Computed values

We ran SevenNet-0 (machine-learned potential) on Ru$_6$MoW [P$\bar{6}$m2, #187] and found that its unit cell volume is 115.3 Å³ and its number of formula units Z is 1.

When Cu$_2$Nb [I4/mmm, #139] is calculated with HSE06 hybrid DFT, the unit cell volume (Z = 2) is 83.74 Å³.

We ran rigid-ion Morse (force field) on Ti$_3$Ba$_4$O$_{10}$ [Cmce, #64] (remark: doubtful) and found that its unit cell volume (Z = 4) is 942.2 Å³.

We ran r2SCAN+rVV10 on SnCs$_2$I$_4$Br$_2$ [Imm2, #44] and found that its unit cell volume is 738.4 Å³ and its number of atoms in the cell is 18.